- MnLiO<sub>4</sub> in Cmcm, #63: PET-OMat-S (machine-learned potential) unit cell volume (24 atoms) 311.8 Å³
- ordered Hf<sub>0.5</sub>Zr<sub>0.5</sub>Ag<sub>5</sub> in I4/mmm, #139: LDA unit cell volume 400.3 Å³, number of atoms in the cell 24
- W<sub>2</sub>Ti<sub>2</sub>N<sub>3</sub> in I4/mmm, #139: r2SCAN+SOC unit cell volume 149.3 Å³, number of formula units Z 2
- AuIn<sub>4</sub>Sb<sub>2</sub>As<sub>3</sub> in Imm2, #44: rev-vdW-DF2 unit cell volume (Z = 2) 624.5 Å³
- InScN<sub>2</sub> in P4/mmm, #123: GGA-PBEsol unit cell volume 47.76 Å³, number of formula units Z 1
- InS in F-43m, #216: r2SCAN+D3(BJ) unit cell volume (8 atoms) 240.4 Å³
- PuO2(O2)·4H2O in C2/c: r2SCAN+rVV10 unit cell volume (Z = 4) 629.7 Å³, volume per atom 9.260 Å³
- InSc<sub>2</sub>Ag in Pmmm, #47: MACE-MPA-0 (machine-learned potential) unit cell volume (4 atoms) 85.86 Å³
- ZnGaPdLa in R3m, #160: r²SCAN unit cell volume (hexagonal axes, 12 atoms) 254.4 Å³
- Ga6AlP3As4 in R3m: SevenNet-l3i5 (machine-learned potential) unit cell volume (hexagonal axes) 942.0 Å³, number of atoms in the cell 42
- Ti4In3 in P6/mmm: SCAN+rVV10 unit cell volume 130.3 Å³, number of formula units Z 1, volume per atom 18.62 Å³
- SnPtCs<sub>2</sub> in Cmcm, #63: r²SCAN unit cell volume 711.0 Å³, number of atoms in the cell 16, volume per atom 44.44 Å³
- Au<sub>2</sub>TlI<sub>3</sub> in P-42<sub>1</sub>m, #113: r2SCAN+rVV10 unit cell volume 415.9 Å³, number of formula units Z 2
- Ca<sub>2</sub>Ba<sub>2</sub>SiGeO<sub>8</sub> in Pm, #6: GGA-PBEsol unit cell volume (14 atoms) 215.2 Å³
- HfSbTe in Immm, #71: r²SCAN unit cell volume (12 atoms) 305.2 Å³
- SrCaPtAg in C2: SevenNet-0 (machine-learned potential) unit cell volume 215.8 Å³, number of atoms in the cell 8